crystal; space group; case; functional; remark; result
Mg2B; P-3m1; -; DFT-r2SCAN; -; "nearest-neighbour B–B distance 1.81 Å; first-neighbor distance r(Mg–B) 2.44 Å; nearest-neighbour Mg–Mg distance 3.14 Å"
MgLuNO; P4/mmm; -; DFT-HSE06; -; "cell length a 3.273 Å; c-axis length 4.461 Å; calculated density 7.969 g/cm3; mean nearest-neighbour (NN) spacing 2.230 Å; avg. distance from Lu to its 6 NNs 2.286 Å"
MnFe4Co15; P4/mmm; -; PBEsol+DMFT; -; "largest long-lived d-shell local moment in the paramagnetic state 2.954 μ_B; highest instantaneous on-site magnetic moment of the d electrons 3.305 μ_B"
EuAgBi; P6_3/mmc; -; r2SCAN+rVV10; -; "μ_0M 0.98 T; spin polarization at E_F 96 %"
YGaSe3; P3m1; -; rev-vdW-DF2; -; lowest optical-branch frequency at the BZ center (negative for an imaginary mode) 38.42 cm-1
C12H14MnN4O14; P-1; -; r2SCAN+U+rVV10; -; "valence band edge splitting ΔE_v between spin channels 1.56 eV; opposite-spin CBM relative to the overall CBM 0.04 eV"
Re/InP(100) contact; -; -; r2SCAN with HSE06 band edges; "this method failed a lab check: a barrier's change between two contacts on one III–V crystal; this method failed a lab check: a barrier's change between two nitrides or other such compounds on Si or Ge"; "n-type barrier height 0.33 eV; p-type barrier height 1.00 eV"
BaMgNiF6; P-31c; -; r2SCAN+U shifted to the HSE06 gap; -; "energy at which direct absorption first reaches 1 per micrometre 6.60 eV; calculated offset of the absorption onset above the band gap 0.03 eV; energy at which direct absorption first reaches 10 per micrometre 8.25 eV; optical absorption coefficient for vertical transitions at a wavelength of 589 nm 0.00 per μm; ideal solar cell efficiency η (thickness L = 0.5 μm, direct absorption) 0.0 %"
Ta2S; Pbcm; S 2p core level, reference: 2H-TaS2, in space group 194; DFT-r2SCAN; -; "Fermi-referenced E_B 162.62 eV; core-level ΔE_b 1.81 eV; core-level binding energy shift due to initial-state effects 1.67 eV; final-state relaxation component of ΔBE 0.14 eV"
Mg2Ge2PAs3; C2; -; PET-OMat-S (machine-learned potential); -; formation energy from the elements -0.3 eV per atom
VWMo2; P4/mmm; -; DFT-r2SCAN; -; "mean V Bader volume 10.8 Å^3; mean W Bader volume 16.5 Å^3; mean Mo Bader volume 16.5 Å^3"
MgIn2N2; R-3m; -; DFT-r2SCAN; -; "size of the In NMR quadrupolar coupling C_Q 207 MHz; highest pure quadrupole resonance frequency of indium 34.6 MHz; main component V_zz of the EFG tensor at N 0.156 ×10²¹ V/m²; electric field gradient asymmetry η at the nitrogen nucleus 0.00; size of the N NMR quadrupolar coupling C_Q 0.077 MHz; highest pure quadrupole resonance frequency of nitrogen 0.058 MHz"
Ca6Ag2N; P21/c; -; DFT-r2SCAN; -; "stiffness coefficient c44 23.3 GPa; stiffness coefficient c55 15.7 GPa; stiffness coefficient c66 14.6 GPa; stiffness coefficient c15 -0.9 GPa; stiffness coefficient c25 -3.4 GPa; stiffness coefficient c35 0.8 GPa"
Rh3CuGa2; P-3m1; -; DFT-r2SCAN; -; "size of the Ga NMR quadrupolar coupling C_Q 5.18 MHz; highest pure quadrupole resonance frequency of gallium 2.59 MHz"
TlCuMnCl5; C2/c; -; r2SCAN+U+rVV10; -; "main component V_zz of the EFG tensor at Mn -2.90 ×10²¹ V/m²; electric field gradient asymmetry η at the manganese nucleus 0.64; size of the Mn NMR quadrupolar coupling C_Q 23.1 MHz; highest pure quadrupole resonance frequency of manganese 6.50 MHz"
Sr4Mg; I4/mmm; -; DFT-r2SCAN; -; "first-neighbor distance r(Sr–Mg) 3.63 Å; nearest-neighbour Sr–Sr distance 4.08 Å"
SrMn3(BO3)4; C2; -; r2SCAN+U; -; calculated density 4.04 g/cm3
V2Mn4Al3; P-3m1; -; DFT-r2SCAN; -; "bare plasma frequency ω_pl 1.71 eV; √⟨v_F²⟩ 1.85 ×10⁵ m/s; ρλ 35.0 ×10⁻¹⁶ Ω m²; lowest Drude plasma frequency 1.00 eV; maximum Drude plasma frequency 1.97 eV; electrical resistivity times electron mean free path (ρ·λ) for transport along the best axis 27.0 ×10⁻¹⁶ Ω m²"
FeCoNi6; Pmm2; -; MACE-MPA-0 (machine-learned potential); -; "modulus of rigidity (Hill average) 95.96 GPa; Hill-averaged Young's modulus 249.8 GPa; Poisson's ratio (Hill) 0.302; longitudinal sound speed in the polycrystalline material 6.205 km/s; polycrystalline shear wave velocity 3.307 km/s; Debye temperature (elastic) 493.9 K"
Ba5O4(OH)2; P-3m1; -; r2SCAN+rVV10; -; mean atomic volume 19 Å³ per atom
FeIr4Ga3; P4/mmm; -; DFT-r2SCAN; -; formation energy from the elements -0.4 eV per atom
Tb4Rh7Sb6; Im-3m; -; DFT-r2SCAN; -; "superconducting gap Δ neglecting 4f magnetic moments 0.097 meV; London penetration depth λ_L without 4f magnetic moments 93 nm; superconducting coherence length without 4f magnetic moments 480 nm; γ (with electron-phonon mass enhancement) 27 mJ/(K² mol of formula units); DOS at E_F summed over both spin channels 0.47 per eV per atom; ω_p 2.6 eV"
YbCd2Sb2; P-3m1; -; DFT-HSE06; -; "calculated smallest direct gap 0.71 eV; calculated band gap with SOC 0.22 eV; calculated spin-orbit-corrected direct band-gap energy 0.49 eV"
Ta3NbMo2C6; P3m1; -; DFT-PBEsol; -; bulk modulus B_0 344 GPa
Ca2MnRh3As4; P-4m2; -; DFT-r2SCAN; -; "As 4p PDOS per atom integrated over occupied states 3.8; As 4p-band center vs. E_F (occupied states) -3.98 eV"
Zn8S2TeSe5; Pm; -; evGW@r2SCAN; -; median ħω of optical transitions 7.152 eV
Lu2Ru2O7; Fd-3m; -; DFT-r2SCAN; -; "Lu 5d PDOS per atom integrated over occupied states 1.1; Lu 5d-band center vs. VBM (occupied states) -4.83 eV; Lu 4f PDOS per atom integrated over occupied states 14; Lu 4f-band center vs. VBM (occupied states) -3.73 eV; Ru 4d PDOS per atom integrated over occupied states 5.8; Ru 4d-band center vs. VBM (occupied states) -3.65 eV"
Li2PtBr5; Cmcm; -; r2SCAN+rVV10; -; "layer exfoliation energy 12.0 meV/Å^2; exfoliation energy 49 meV per atom; interlayer binding energy without relaxation of the isolated layer 14.5 meV/Å^2; monolayer DOS at E_F 0.06 per eV per atom; Φ_monolayer 5.76 eV"
C18H19NO; P-1; -; r2SCAN+rVV10; -; electron effective mass m* 2.70 mₑ
La2CoNiO6; R-3; -; optB88-vdW; doubtful: it includes the strain energy of another functional's geometry; formation energy from the elements -2.5 eV per atom
monoclinic yttrium orthoniobate; -; Zr substitutional on Y; r2SCAN with HSE06 band edges; further charges may be stable; FWHM at room temperature of the luminescence from hole capture by a centre of charge 0 0.65 eV
Hf(CN2)2; Pbcn; -; r2SCAN+rVV10; -; "G 19 GPa; modulus of elasticity in tension 51 GPa"